First-principles data

- hafnium indium phosphide Hf$_{3}$InP (Cmcm, orthorhombic): r²SCAN unscreened plasma energy of free electrons 3.47 eV, least unscreened plasma energy over polarisations 2.65 eV, lowest plasmon 17.40 eV, sunlight absorbed by an opaque piece 49 %, daylight through a 10 nm film 28 %, width of hyperbolic range 0.00 eV
- intermetallic Li$_{4}$SrIn$_{8}$ (I4/mmm, tetragonal): r²SCAN unscreened plasma energy of free electrons 4.80 eV, least unscreened plasma energy over polarisations 4.19 eV, lowest plasmon 11.27 eV, plasmonic quality −ε1/ε2 at 633 nm 0.66, sunlight absorbed by an opaque piece 26 %, daylight through a 10 nm film 18 %
- intermetallic Y$_{6}$IrCu$_{5}$ (Cmmm, orthorhombic): r²SCAN unscreened plasma energy of free electrons 4.23 eV, least unscreened plasma energy over polarisations 4.13 eV, lowest plasmon 10.51 eV, plasmonic quality −ε1/ε2 at 633 nm 0.32, sunlight absorbed by an opaque piece 41 %, daylight through a 10 nm film 47 %
- HfZr2NbO (P4/mmm): r²SCAN unscreened plasma energy of free electrons 4.62 eV, least unscreened plasma energy over polarisations 4.55 eV, lowest plasmon 9.48 eV, plasmonic quality −ε1/ε2 at 633 nm 0.20, sunlight absorbed by an opaque piece 38 %, daylight through a 10 nm film 22 %
- intermetallic YNi$_{4}$Pt (Cmmm, orthorhombic): r²SCAN unscreened plasma energy of free electrons 4.36 eV, least unscreened plasma energy over polarisations 4.19 eV, plasmonic quality −ε1/ε2 at 633 nm 0.29, sunlight absorbed by an opaque piece 35 %, daylight through a 10 nm film 21 %, width of hyperbolic range 0.00 eV
- strontium manganese platinum oxide Sr$_{2}$MnPtO$_{6}$ (I4/m, tetragonal): r2SCAN+U unscreened plasma energy of free electrons 2.38 eV, least unscreened plasma energy over polarisations 1.08 eV, sunlight absorbed by an opaque piece 66 %, daylight through a 10 nm film 63 %, width of hyperbolic range 0.53 eV, mean interband ε2 from 800 to 2500 nm 7.0
- intermetallic CaAg$_{2}$In$_{3}$ (Immm, orthorhombic): r²SCAN unscreened plasma energy of free electrons 4.98 eV, least unscreened plasma energy over polarisations 4.17 eV, lowest plasmon 11.04 eV, plasmonic quality −ε1/ε2 at 633 nm 1.0, sunlight absorbed by an opaque piece 26 %, daylight through a 10 nm film 23 %
- V$_{4}$AlSiC$_{2}$ (P$\bar{6}$m2, hexagonal): r²SCAN unscreened plasma energy of free electrons 3.86 eV, least unscreened plasma energy over polarisations 1.42 eV, sunlight absorbed by an opaque piece 47 %, daylight through a 10 nm film 28 %, mean interband ε2 from 800 to 2500 nm 29
- intermetallic Sr$_{2}$RhZn (Amm2, orthorhombic): r²SCAN unscreened plasma energy of free electrons 3.46 eV, least unscreened plasma energy over polarisations 2.49 eV, lowest plasmon 6.44 eV, plasmonic quality −ε1/ε2 at 633 nm 0.12, sunlight absorbed by an opaque piece 46 %, daylight through a 10 nm film 34 %
- intermetallic ZrRu$_{3}$Ga$_{2}$ (P$\bar{3}$m1, trigonal): r²SCAN unscreened plasma energy of free electrons 4.26 eV, least unscreened plasma energy over polarisations 3.75 eV, lowest plasmon 20.85 eV, sunlight absorbed by an opaque piece 49 %, daylight through a 10 nm film 25 %, width of hyperbolic range 0.00 eV
- ScMnSi (P4/nmm): r²SCAN unscreened plasma energy of free electrons 1.78 eV, least unscreened plasma energy over polarisations 1.66 eV, lowest plasmon 16.63 eV, sunlight absorbed by an opaque piece 49 %, daylight through a 10 nm film 27 %, width of hyperbolic range 0.00 eV
- zirconium tantalum nitride Zr$_{3}$TaN$_{4}$ (R$\bar{3}$m, rhombohedral): r²SCAN unscreened plasma energy of free electrons 8.04 eV, least unscreened plasma energy over polarisations 7.92 eV, lowest plasmon 3.64 eV, width of clear window above plasmon 0.00 eV, plasmonic quality −ε1/ε2 at 633 nm 6.0, sunlight absorbed by an opaque piece 11 %
- strontium nickel germanide Sr$_{2}$NiGe$_{3}$ (Pmm2, orthorhombic): r²SCAN unscreened plasma energy of free electrons 3.37 eV, least unscreened plasma energy over polarisations 2.39 eV, lowest plasmon 13.06 eV, sunlight absorbed by an opaque piece 55 %, daylight through a 10 nm film 36 %, width of hyperbolic range 0.00 eV
- intermetallic La$_{2}$Cu$_{4}$Zn$_{3}$Ga (P$\bar{4}$m2, tetragonal): r²SCAN unscreened plasma energy of free electrons 3.85 eV, least unscreened plasma energy over polarisations 3.15 eV, lowest plasmon 12.33 eV, plasmonic quality −ε1/ε2 at 633 nm 0.82, sunlight absorbed by an opaque piece 31 %, daylight through a 10 nm film 31 %
- intermetallic URuAl (P$\bar{6}$2m, hexagonal): r²SCAN unscreened plasma energy of free electrons 2.49 eV, least unscreened plasma energy over polarisations 2.30 eV, lowest plasmon 15.86 eV, sunlight absorbed by an opaque piece 41 %, daylight through a 10 nm film 18 %, width of hyperbolic range 0.00 eV
- intermetallic MgRh (C2/m, monoclinic): r²SCAN unscreened plasma energy of free electrons 4.57 eV, least unscreened plasma energy over polarisations 3.50 eV, lowest plasmon 12.69 eV, plasmonic quality −ε1/ε2 at 633 nm 0.14, sunlight absorbed by an opaque piece 38 %, daylight through a 10 nm film 18 %